| crystal | symmetry | case | functional | remark | result |
|---|---|---|---|---|---|
| La4SiAs2 | I-42d | - | r2SCAN+rVV10 | - | energy of formation -1.30 eV/atom |
| ScBeRbSe3 | Cmcm | - | HSE06 | - | calculated band gap 2.49 eV |
| MgBa2SbO6 | Fm-3m | neutral interstitial nitrogen (N_{i}), 30-atom cell, from the pure elements | HSE06 | doubtful: it includes the strain energy of another functional's geometry | defect formation energy -1.43 eV |
| ZnCs3Br5 | I4/mcm | - | r2SCAN and r2SCAN+rVV10 | - | highest polar longitudinal frequency 231 cm-1 |
| VAgTl2Cl6 | C2/m | - | r2SCAN+U+rVV10 | - | Curie Weiss temperature -4.6 K |
| Ga16Rh7Zr6 | Fm-3m | - | r2SCAN | - | states at the Fermi level per eV per atom of its element (Zr 4d) 1.18; states at the Fermi level per eV per atom of its element (Rh 4d) 0.53; states at the Fermi level per eV per atom of its element (Ga 4s) 0.072; states at the Fermi level per eV per atom of its element (Ga 4p) 0.23 |
| VZnSc2O6 | P1 | fluorine substitutional on oxygen (F_{O}) (site 3 of 6), 1 in 18 | r2SCAN+rVV10 | doubtful: it includes the strain energy of another functional's geometry | substitution energy -0.62 eV |
| NiSc6Se5 | C2/m | - | r2SCAN | - | interband ε2 (0.5 eV) 25; interband ε2 (0.75 eV) 18; interband ε2 (1 eV) 17; interband ε2 (1.25 eV) 15; interband ε2 (1.5 eV) 11; interband ε2 (2 eV) 6.3 |
| ScHfIrPtSb2 | R3m | - | r2SCAN+rVV10 | - | energy of formation -1.15 eV/atom |
| Sr3Mg2Al7 | R-3m | - | r2SCAN | - | absorption of a small sphere in water (400 to 700 nm) 14 μm²/μm³; absorption of a small sphere in water (700 to 1350 nm) 4.6 μm²/μm³ |
| ScFe2CoC | P4/mmm | - | r2SCAN | - | volume 11.9 Å³/atom |
| AlBeLa3S7 | P63 | magnesium substitutional on lanthanum (MgLa) | r2SCAN with HSE06 band edges | - | zero phonon line (electron capture at charge 0) 2.36 eV; relaxation energy (electron capture at charge 0) 0.69 eV; mean phonon energy (electron capture at charge 0) 32 meV; classical barrier to nonradiative capture (electron capture at charge 0) 1.00 eV; emission peak if radiative (electron capture at charge 0) 1.67 eV; emission width at 300 K (electron capture at charge 0) 0.47 eV |
| TbKGeS4 | P21 | - | r2SCAN+rVV10 and r2SCAN | signs depend on the cell's orientation | piezoelectric strain coefficient (d34) -5.7 pC/N; piezoelectric strain coefficient (d36) 1.7 pC/N |
| BeAg2SiTe4 | I-4 | - | r2SCAN+rVV10 | - | density 5.74 g/cm³; energy above competing phases 4 meV/atom; cohesive energy 3.31 eV/atom |
| Pm-3m strontium titanate (100) covered by R-3m arsenic (0001) | - | - | r2SCAN+rVV10 | - | shortest distance across 3.02 Å; interface dipole -0.12 eV |
| Y2C3N6 | C2/m | -1.5% biaxial strain in the (001) plane | HSE06 | - | lowest optical phonon at the zone centre (negative if imaginary) 113.7 cm⁻¹ |
| half-Heusler TiPtGe | F-43m | +2.4% shear strain between [001] and [110] | LDA | doubtful | mean electron mass 0.53 m_e |
| C26H26Br2N2O3 | P-1 | - | HISS+SOC | - | calculated smallest direct gap 1.744 eV |
| Cs4Pm3TbSe8 | R-3m | - | r2SCAN+rVV10 shifted to the HSE06 gap | 4f levels left out | calculated onset above band gap 0.56 eV; onset of direct absorption at 10 per μm 3.23 eV; direct absorption at 589 nm 0.00 per μm; efficiency of an ideal solar cell 0.5 μm thick by direct absorption 3.0 % |
| ZnTlNaCl4 | P21/m | - | r2SCAN+rVV10 | - | field gradient Vzz (Zn) 1.20 ×10²¹ V/m²; field gradient's asymmetry (Zn) 0.74; quadrupole coupling size (Zn) 3.55 MHz; highest NQR line (Zn) 0.980 MHz |
| Mg3MnO8B2 | C2/m | at 600 K | r2SCAN+U | - | cubic forces at classical thermal displacements percent of harmonic 18; four phonon percent of heat carrying phonons scattering 10; tunnelling percent of conductivity 7 |
| Ca2RuIr3Si4 | P-4m2 | 193Ir Mössbauer spectrum | r2SCAN | - | mean isomer shift against Ir metal 1.13 mm/s |
| SnCrSeO4 | P1 | - | r2SCAN+U+rVV10 | - | density 5.53 g/cm³; energy above competing phases 49 meV/atom |
| Nb3OBr7 | P3m1 | - | r2SCAN+rVV10 | - | energy above hull 75 meV/atom; cohesive energy 4.33 eV/atom; density 5.31 g/cm³ |